Q: What does r2SCAN+rVV10 give for the rhombohedral MoB2 (01-12)/tetragonal LuVO4 (100) interface (remark: this method failed a lab check: work of separation)?
A: The separation work is 1.76 J/m².

Task: estimate the HSE result for K2MnW3O12 (R-3m).
Answer: theoretical bandgap 2.82 eV

Task: estimate the r²SCAN result for Ca4PdPt (C2/c).
Answer: density of states at the Fermi level 0.43 per eV per atom

Q: What does r2SCAN + SOC give for p-type carriers in tetragonal sodium thiophosphate?
A: The Seebeck coefficient at 900 K and a carrier concentration of 1e+18 cm⁻³ is 759 μV/K, the Seebeck coefficient at 900 K and a carrier concentration of 1e+19 cm⁻³ is 561 μV/K, the Seebeck coefficient at 900 K and a carrier concentration of 1e+20 cm⁻³ is 363 μV/K and the Seebeck coefficient at 900 K and a carrier concentration of 1e+21 cm⁻³ is 172 μV/K.

Q: What does HSE give for the 2p3/2 core orbital of scandium in BiSc3S6 (P21/m)?
A: The binding energy relative to the valence band maximum is 399.15 eV.

Q: What does r2SCAN+rVV10 give for P substituting for Te (site 1 of 3) in Ta2Mo2Se5Te3 (P3m1) (1 in 9)?
A: The substitution energy is 0.47 eV.

Q: What does HSE06+BSE give for Na3HCl2 (P-3m1)?
A: The binding energy E_b of the lowest-energy direct exciton is 1.492 eV, the first bright exciton energy E_X is 4.080 eV and the n_BSE(589 nm) is 1.861.

Task: estimate the r²SCAN result for Pt4NiCu5 (P4/mmm) (+2% (001) biaxial strain, out-of-plane dimension fixed).
Answer: average distance from each atom to its closest neighbor 2.607 Å, minimum distance from Cu to its nearest neighbors 2.481 Å and maximum distance from Cu to its first-shell neighbors 2.985 Å